Simulation summary

We ran HSE06 hybrid DFT on Er₂SbSe [R3̄m, no. 166] and found that its density of states N(E) averaged over approximately EF ± 0.4 eV is 0.365 states/eV per atom, its near-EF spin polarization is -11.28 % and its largest local spin magnetic moment μ_spin is 3.020 Bohr magnetons.
When substitutional F on the O site in La₃SbO₃ [C2/m, no. 12] (Wyckoff position 4i (0.31, 0, 0.59), at the chemical potential limit that most favours the defect) is calculated with r2SCAN with HSE06 band edges, the defect formation energy ΔHD,q (q = -1, EF = EV) is 1.45 eV.
We ran r2SCAN with HSE06 band edges on an In-on-S antisite defect in tetragonal In₂S₃ (16h site at (0, 0.01, 0.08)) (remark: further charges may be stable) and found that its (+3/+2) triple donor level above the valence band is 1.72 eV, its (+3/+2) triple donor level below the conduction band is 0.15 eV, its (+2/+1) double donor level above the valence band is 1.80 eV, its (+2/+1) double donor level below the conduction band is 0.07 eV, its (+1/0) donor level above the valence band is 1.85 eV and its (+1/0) donor level below the conduction band is 0.02 eV.
When α-Pd₃Nb (evaluated at temperature T = 600 K) is calculated with r2SCAN meta-GGA (remark: metallic, and in good metals electrons carry most of the heat; by r2SCAN, their part is 56 W/(m K) at 300 K; the lattice part leaves out scattering by electrons, so may be too high), the lattice thermal conductivity κL is 4.8 W/m-K, the κ_lat without phonon-isotope scattering is 4.9 W/m-K, the lattice thermal conductivity at a grain size of 100 nm is 4.2 W/m-K, the lattice contribution to the thermal diffusivity is 1.8 mm²/s, the ρc_v is 2.68 MJ/(m³ K) and the heat-capacity-weighted anharmonic phonon linewidth as a percentage of frequency is 1.8.
When SrSb2 [P21/m] is calculated with r2SCAN+rVV10, the formation enthalpy is -0.8 eV atom⁻¹.
When AlAsO₃ [R3̄, no. 148] is calculated with r2SCAN meta-GGA, the optical dielectric constant is 3.31.
We ran DFT-LDA on Mn₆N [P3̄1m, no. 162] and found that its density of states N(E) averaged over approximately EF ± 0.2 eV is 1.035 states/eV per atom.
When Zn₁₁Ni₈MgGe₄ [Imm2, no. 44] is calculated with RPBE (remark: relaxed again to a volume 9% larger than its try's), the E_ads of CO (RPBE) is -1.28 eV.
When PtCaAs₂ [P2/m, no. 10] is calculated with r2SCAN meta-GGA, the volume is 22 Å3/atom.
We ran r2SCAN+rVV10 with HSE06 band edges on substitutional O on the As site in Ba₂Li₂SbAs [P6̄m2, no. 187] (defect formation energy minimized over growth conditions) and found that its defect formation energy ΔHD,q (q = +1, EF = EV) is 1.17 eV.
When RhLaBa₂O₆ [Fm3̄m, no. 225] is calculated with r2SCAN meta-GGA, the single-crystal elastic constant C11 is 259 GPa, the single-crystal elastic constant C12 is 70.3 GPa and the single-crystal elastic constant C44 is 29.8 GPa.
We ran r2SCAN+rVV10 on NiSr₂I₆ [C2/m, no. 12] and found that its orientationally averaged effective hole mass (harmonic average) is 1.148 m₀ and its largest local spin magnetic moment μ_spin is 1.488 Bohr magnetons.
We ran r2SCAN meta-GGA on the (001) surface of Sc3P [Pnma] (ending in P over 3 Sc) and found that its isotropic surface stress f (tensile positive) is -0.7 N/m.
When conduction electrons in Zn₂AgBO₄ [I4̄2m, no. 121] is calculated with HSE06 with spin–orbit coupling, the thermopower S with 1e+18 carriers/cm³ at 300 K is -351 μV/K, the thermopower S with 1e+19 carriers/cm³ at 300 K is -166 μV/K and the thermopower S with 1e+20 carriers/cm³ at 300 K is -47 μV/K.
When Hf2Ru5B4 [Pbam] is calculated with r2SCAN meta-GGA, the Hf 5d projected DOS at the Fermi level (states/eV per Hf atom) is 0.38, the Ru 4d projected DOS at the Fermi level (states/eV per Ru atom) is 0.53 and the B 2p projected DOS at the Fermi level (states/eV per B atom) is 0.21.
When the Ir₂BaSi₉(0 1 0) surface [C2/c, no. 15] (terminated by half a plane of Si over Ba) is calculated with r2SCAN meta-GGA, the surface formation energy is 1.3 J m-2.
We ran DFT-LDA on InBSb₂ [P4̄m2, no. 115] (+0.8% uniaxial deformation along [001]) and found that its volume is 24 Å3/atom.
We ran DFT (PBEsol) on Ir₄Fe₃Si [I4/mmm, no. 139] (remark: not the ground state) and found that its elastic constant C13 is 230.4 GPa, its elastic constant C33 is 374.9 GPa, its elastic constant C44 is 138.0 GPa, its largest local spin magnetic moment μ_spin is 2.670 Bohr magnetons, its Voigt-Reuss-Hill Poisson ratio ν_VRH is 0.309 and its longitudinal wave velocity of the polycrystalline aggregate is 4.990 km s⁻¹.
When ordered TiGe₁.₅Si₀.₅ [Pmma, no. 51] is calculated with r2SCAN meta-GGA (remark: without LO-TO splitting), the highest optical phonon frequency at Γ is 304 1/cm.
We ran HSE06+D3(BJ) on ordered GeS₁.₇₅Te₀.₂₅ [Pm, no. 6] and found that its density of states N(E) averaged over approximately EF ± 0.4 eV is 0.118 states/eV per atom.
We ran r2SCAN meta-GGA on Co₂LaSi [P6₃/mmc, no. 194] and found that its magnetic moment on the lanthanum atom is -0.10 Bohr magnetons and its magnetic moment on the cobalt atom is 1.59 Bohr magnetons.
When Ga₆PdCe [P4/mmm, no. 123] is calculated with r2SCAN meta-GGA, the Ce 5d projected DOS at the Fermi level (states/eV per Ce atom) is 0.37, the Ce 4f projected DOS at the Fermi level (states/eV per Ce atom) is 0.56, the Pd 4d projected DOS at the Fermi level (states/eV per Pd atom) is 0.095, the Ga 4s projected DOS at the Fermi level (states/eV per Ga atom) is 0.054 and the Ga 4p projected DOS at the Fermi level (states/eV per Ga atom) is 0.20.
We ran r2SCAN+rVV10 on ZnLi₂SiSe₄ [I4̄, no. 82] and found that its net magnetization is 0.0 μB/atom.
When YCuPb [P63mc] is calculated with r2SCAN meta-GGA, the Fermi-level density of states is 0.12 per eV per atom.